DFT results

Crystal; Symmetry; Functional; Result
MnCdTe2; Cm, monoclinic; PBEsol; "cell volume 251.5 Å³; number of formula units Z 2"
HfPd4Sn3; R-3m; PBEsol; "unit cell volume (hexagonal axes) 433.6 Å³; number of atoms in the cell 24"
NiPd2Cu2Co3; P-4m2, tetragonal; MACE-MPA-0 (machine-learned potential); "volume of the conventional unit cell (8 atoms) 99.32 Å³; volume per atom 12.42 Å³"
TaZrB2; P4/mmm, tetragonal; MACE-MPA-0 (machine-learned potential); cell volume (Z = 1) 53.61 Å³
AuPdPtTi; I-4m2, tetragonal; SevenNet-l3i5 (machine-learned potential); "unit cell volume 128.0 Å³; number of atoms in the cell 8; volume per atom 15.99 Å³"
RaGaH5; P21; r2SCAN; "unit-cell volume (Z = 2) 209.0 Å³; volume per atom 14.93 Å³"
Ta2Zr2CN; P2/m, monoclinic; HSE06; "conventional cell volume 89.41 Å³; number of formula units Z 1; volume per atom 14.90 Å³"
InPt4Y; F-43m, cubic; HSE06; "cell volume V 434.4 Å³; number of formula units Z 4"
SnGeTiO6; P312; revPBE0; "unit cell volume 94.56 Å³; number of atoms in the cell 9; volume per atom 10.51 Å³"
TiSe2; Pbcn; r2SCAN; "unit cell volume 265.4 Å³; number of atoms in the cell 12"
AuPt2La6N; P21/c, monoclinic; r2SCAN; "cell volume 559.6 Å³; number of atoms in the cell 20"
Au7Zr; Fm-3m, cubic; LAK; cell volume V (Z = 4) 628.6 Å³
SnCoFeMn; F-43m, cubic; PET-OMat-S (machine-learned potential); "cell volume 212.0 Å³; number of atoms in the cell 16; volume per atom 13.25 Å³"
Fe4MoSc; F-43m, cubic; PET-OMat-S (machine-learned potential); unit cell volume (Z = 4) 313.3 Å³
CdBa2Sb2; Ibam, orthorhombic; r2SCAN; unit-cell volume (Z = 4) 767.2 Å³
GaAuBa2P; P21/m, monoclinic; r2SCAN+rVV10; conventional cell volume (10 atoms) 299.4 Å³
Pd6CuAl2; Fmmm; r2SCAN; "unit cell volume 508.0 Å³; number of atoms in the cell 36"
Ti3TaSiC2; Cmcm, orthorhombic; r2SCAN+SOC; "unit-cell volume (28 atoms) 359.5 Å³; volume per atom 12.84 Å³"
gamma-elemental boron; -; r2SCAN; "volume of the conventional unit cell 195.4 Å³; number of atoms in the cell 28"
Ba2CsO6At; R-3, rhombohedral; r2SCAN; "unit cell volume (hexagonal axes) 593.6 Å³; number of atoms in the cell 30"
PdPtMg2; I4/mmm, tetragonal; r2SCAN; "cell volume (Z = 2) 124.3 Å³; volume per atom 15.54 Å³"
hafnium(II) bromide; Fm-3m, cubic; PBEsol; "cell volume V 277.7 Å³; number of formula units Z 4"
NiV2Si2; P4/mbm, tetragonal; LDA; cell volume (Z = 2) 120.7 Å³
CaTi2SnO6; Pmc21; HSE06; "unit cell volume (20 atoms) 238.0 Å³; volume per atom 11.90 Å³"